Computed values

| Formula | Space group | Method | Remark | Result |
|---|---|---|---|---|
| BeC2N3Te | C2/m | r2SCAN+rVV10 | - | unit cell volume 425.0 Å³; number of formula units Z 4 |
| Pt2GeSi | Pmc21 | DFT (PBE) | - | unit cell volume 129.2 Å³; number of atoms in the cell 8 |
| trigonal ZnCdSe<sub>2</sub> | No. 156 | DFT (r2SCAN) | - | unit cell volume 102.9 Å³; number of atoms in the cell 4; volume per atom 25.73 Å³ |
| Sc6SiAs2S3 | C2/m | DFT (r2SCAN) | - | unit cell volume 460.6 Å³; number of formula units Z 2 |
| rhombohedral Rb<sub>3</sub>U<sub>2</sub>Cl<sub>9</sub> | No. 167 | r2SCAN+rVV10 | - | unit cell volume (hexagonal axes) 2601 Å³; number of formula units Z 6 |
| rhombohedral LiY<sub>2</sub>CuSe<sub>4</sub> | No. 160 | DFT (r2SCAN) | - | unit cell volume (hexagonal axes, 24 atoms) 556.6 Å³ |
| La2Pu2O7 | Fd-3m | r2SCAN+U | - | unit cell volume 1388 Å³; number of formula units Z 8 |
| cubic Ni<sub>2</sub>SnO<sub>4</sub> | No. 227 | SevenNet-l3i5 (machine-learned potential) | not the ground state | unit cell volume 634.7 Å³; number of formula units Z 8 |
| tetragonal LaZr<sub>4</sub>N<sub>5</sub> | No. 87 | DFT (r2SCAN) | - | unit cell volume (20 atoms) 264.0 Å³ |
| SrTiO2(TeO3) | P-1 | DFT (r2SCAN) | - | unit cell volume 469.8 Å³; number of formula units Z 4; volume per atom 14.68 Å³ |
| tetragonal Al<sub>5</sub>As<sub>4</sub>Bi | No. 82 | PET-OMAD-S (machine-learned potential) | - | unit cell volume (Z = 2) 488.1 Å³ |
| cubic Ta<sub>24</sub>W<sub>7</sub>Bi | No. 225 | DFT (r2SCAN) | - | unit cell volume 2254 Å³; number of atoms in the cell 128; volume per atom 17.61 Å³ |